DFT results

## EuAgCuGe2 (F222)
rev-vdW-DF2+U results
remark: another spin order may be lower
net magnetic moment: 6.99 μB/formula unit

## CoNi₂Ir (P4/mmm)
DFT-LDA results
remark: another spin order may be lower
net magnetic moment: 3.20 μB/formula unit

## Mo₅SiSb₂ (I4/mcm)
r²SCAN results
net magnetic moment: 0.00 μB/formula unit

## Sr2Mn3Ti2O10 (Imm2)
r²SCAN results
net magnetic moment: 3.62 μB/formula unit

## EuCuOTe (P4/nmm)
r²SCAN results
net magnetic moment: 0.00 μB/formula unit

## SnSbSe₂I (P321)
r2SCAN+rVV10 results
net magnetic moment: 0.00 μB/formula unit

## TlPb₂SbTe₄ (Cmmm)
r²SCAN results
net magnetic moment: 0.00 μB/formula unit

## YCu₄P₂ (P4₂/mnm)
r²SCAN results
net magnetic moment: 0.00 μB/formula unit

## Ru₄CoAu₄ (I4/mmm)
PBEsol+SOC results
remark: another spin order may be lower
net magnetic moment: 3.20 μB/formula unit

## Ba₃Ga₃Al₂Si (P6̄m2)
r²SCAN results
net magnetic moment: 0.00 μB/formula unit

## Cu₂HgAl₂Te₅ (C222)
r2SCAN+rVV10 results
net magnetic moment: 0.00 μB/formula unit

## Pu₂Rh₂In (P4/mbm)
r²SCAN results
net magnetic moment: 10.03 μB/formula unit

## Sn₃(PO₄)P (P3)
r2SCAN+rVV10 results
net magnetic moment: 0.00 μB/formula unit

## SrRh₆As₄ (P6̄m2)
r²SCAN results
net magnetic moment: 0.00 μB/formula unit

## Ti2NbPd (Fm-3m)
r2SCAN+rVV10 results
remark: the magnetic order is undecided
net magnetic moment: 0.2 μB/formula unit

## WMo (Fd3̄m)
r²SCAN results
net magnetic moment: 0.00 μB/formula unit

## PtF₃ (P1̄)
r2SCAN+rVV10 results
net magnetic moment: 0.00 μB/formula unit

## Ba₃SrCa₂Mo₂O₁₂ (P4̄m2)
r²SCAN results
net magnetic moment: 0.00 μB/formula unit

## RbBaTaS₄ (Pnma)
HSEsol results
net magnetic moment: 0.00 μB/formula unit

## NbFeRh₂ (I4/mmm)
r²SCAN results
net magnetic moment: 0.00 μB/formula unit

## TlInSe2 (I4/mcm)
HSE06+D3 results
net magnetic moment: 0.00 μB/formula unit

## Rh2Cu (C2/m)
r²SCAN results
net magnetic moment: 0.89 μB/formula unit

## Mn2CoIn (F-43m)
AM05 results
remark: not the ground state
net magnetic moment: 7.70 μB/formula unit

## Fe₃RhO₆ (Cm)
r2SCAN+U results
net magnetic moment: 0.00 μB/formula unit